Calculated properties

CuRb2Br2Cl2 [Cmce], for T = 300 K by r2SCAN+rVV10 → frequency below which heat is carried in 100 nm grains (50%) 34 cm-1, frequency below which heat is carried in 100 nm grains (90%) 73 cm-1
tetragonal ThOTe(001)/hexagonal Li3P(10-11) interface by r2SCAN+rVV10 → work of separation 0.512 J/m², shortest distance across 2.74 Å, interface dipole 1.56 eV
InHg2CuS4 [Pmn21] by HSE06 → computed least direct gap 0.73 eV
VS2 (vanadium(IV) sulfide) [P63mc] by r2SCAN+rVV10 → mean Bader charge (V) 1.58 e, mean Bader charge (S) -0.79 e
Y2AuIn [Fm-3m] by r²SCAN → density 8.13 g/cm³, energy above competing phases 70 meV/atom, cohesive energy 4.24 eV/atom, states at Fermi level 0.51 per eV per atom
Co2ZrO6 [Pbcn] by r²SCAN → volume 9.4 Å³/atom
Cu2CdGeTe2Se2 [C2], F on Te's site, in the growth that favours it most by r2SCAN+rVV10 with HSE06 band edges (remark: further charges may be stable) → formation energy with Fermi level at valence band top (charge +1) 1.19 eV, formation energy with Fermi level at valence band top (charge -1) 2.13 eV
KAgSO4 [P63] by r²SCAN → energy above hull 29 meV/atom, cohesive energy 4.06 eV/atom, density 3.57 g/cm³